HISS+SOC predicts that ScPtAl (P6̄2m) has a cell volume of 155.6 Å³ and a number of atoms in the cell of 9. PBEsol gives CaMgSi (Pnma) a cell volume (Z = 4) of 267.4 Å³. r²SCAN+rVV10 predicts that Na₃CrO₄ (I4̄2m) has a cell volume of 229.4 Å³ and a number of atoms in the cell of 16. PBEsol gives GaAlP₂ (P4̄m2) a cell volume of 81.20 Å³ and a number of formula units Z of 1. HSE06+D3 gives Ge₂H₆O₂S (Cmcm) (remark: doubtful: two programs disagree under rVV10) a cell volume of 630.7 Å³, a number of formula units Z of 4 and a volume per atom of 14.34 Å³. r2SCAN predicts that La₄Cu₄O₄SeS₃ (P4mm) has a cell volume of 275.5 Å³, a number of formula units Z of 1 and a volume per atom of 17.22 Å³. SevenNet-l3i5 (machine-learned potential) gives Zr₃N₂ (R3̄c) a cell volume (hexagonal axes) of 441.0 Å³, a number of formula units Z of 6 and a volume per atom of 14.70 Å³. MACE-MPA-0+D3(BJ) (machine-learned potential) gives ordered Sc₀.₅Al₀.₅N (P4/nmm) a cell volume (8 atoms) of 79.84 Å³ and a volume per atom of 9.980 Å³. r²SCAN+rVV10 predicts that rhombohedral graphite (C) (R3̄m) has a cell volume (hexagonal axes) of 52.43 Å³, a number of atoms in the cell of 6 and a volume per atom of 8.738 Å³. r2SCAN gives gamma-TeO₂ a cell volume (12 atoms) of 189.4 Å³. HSE06 predicts that Li₂HgSiSe₄ (I4̄2m) has a cell volume of 383.7 Å³ and a number of formula units Z of 2. r2SCAN gives Ba6ZrO8 (Fm-3m) a cell volume (60 atoms) of 1250 Å³. PET-OMAD-S (machine-learned potential) gives CsRbAl₂S₄ (C2) a cell volume of 463.6 Å³ and a number of atoms in the cell of 16. MACE-MPA-0 (machine-learned potential) predicts that La4Au3Ge (Pmm2) has a cell volume (Z = 1) of 224.9 Å³. MACE-MPA-0+D3(BJ) (machine-learned potential) gives Zr₃SiO₈ (Amm2) a cell volume of 264.2 Å³ and a number of atoms in the cell of 24. r2SCAN predicts that Ru₄IrSi₅ (R3̄m) has a cell volume (hexagonal axes) of 376.5 Å³ and a number of formula units Z of 3. r2SCAN gives Fe6GeAs (P-6m2) a cell volume of 99.76 Å³, a number of atoms in the cell of 8 and a volume per atom of 12.47 Å³. r2SCAN predicts that LaZn₂AlGe (Imm2) has a cell volume of 195.7 Å³, a number of atoms in the cell of 10 and a volume per atom of 19.57 Å³. HSE06+D3 gives B₆O₇N₅H₁₁ (P2₁) a cell volume of 491.8 Å³, a number of formula units Z of 2 and a volume per atom of 8.480 Å³. PET-OMat-S (machine-learned potential) gives NiCu₇ (Fm3̄m) a cell volume (32 atoms) of 372.0 Å³. PBE predicts that Ba2TiNbO6 (P4/mmm) has a cell volume of 136.3 Å³ and a number of atoms in the cell of 10. HSE12s gives TaSnSe₂ (P6̄m2) a cell volume (Z = 1) of 93.40 Å³ and a volume per atom of 23.35 Å³. r2SCAN gives Mn₃Co₄Ge₆ (Cmm2) a cell volume (Z = 2) of 345.0 Å³ and a volume per atom of 13.27 Å³. MACE-MPA-0 (machine-learned potential) predicts that Mg₂Y₃In (Cmmm) has a cell volume (Z = 2) of 325.8 Å³.